Calculated properties

- K3NiPd3O8 (space group C2/m): r2SCAN+U average Bader charge of K 0.85 e, average Bader charge of Ni 1.27 e, average Bader charge of Pd 1.38 e, average Bader charge of O -0.99 e
- Ga2TeSe2 (space group I41md), valence-band holes: r2SCAN + SOC Seebeck coefficient at 300 K and a carrier concentration of 1e+18 cm⁻³ 424 μV K⁻¹, Seebeck coefficient at 300 K and a carrier concentration of 1e+19 cm⁻³ 236 μV K⁻¹, Seebeck coefficient at 300 K and a carrier concentration of 1e+20 cm⁻³ 103 μV K⁻¹, Seebeck coefficient at 300 K and a carrier concentration of 1e+21 cm⁻³ 71 μV K⁻¹
- WCoP8 (space group P-31c): HSE06 computed band-gap energy (incl. SOC) 0.00 eV
- B2 PrCd(111)/face-centered cubic Pt(111) interface: r2SCAN+rVV10 interface separation energy 3.85 J m⁻², smallest cross-interface atomic separation 2.79 Å, contact potential difference -3.25 eV
- AgAu4Sn (13-1) surface (space group C2/m), slab: large: BEEF-vdW, on RPBE's structures E_ads of COOH (BEEF-vdW) 0.04 eV, E_ads of HCOO (BEEF-vdW) -0.56 eV, ΔE(*COOH) − ΔE(*HCOO) from DFT with BEEF-vdW 0.598 eV
- ScGa (space group Pm-3m): r2SCAN occupation n_3d per Sc atom 1.9, barycentre of the filled part of the Sc 3d band referenced to the Fermi energy -2.06 eV, occupation n_4s per Ga atom 1.2, barycentre of the filled part of the Ga 4s band referenced to the Fermi energy -6.85 eV, occupation n_4p per Ga atom 2.4, barycentre of the filled part of the Ga 4p band referenced to the Fermi energy -2.81 eV
- Mg(SH)I (space group P63mc): r2SCAN+rVV10 E_above_hull 20 meV per atom, energy of cohesion 3.11 eV atom⁻¹, crystal density 3.37 g/cc, heat of formation with spin-orbit effects included -0.936 eV atom⁻¹
- HgZn2Se3 (space group P3m1), In_Zn (site 4 of 4), site fraction 1/12: HSE06 (remark: doubtful: it includes the strain energy of another functional's geometry) energy of substitution 1.33 eV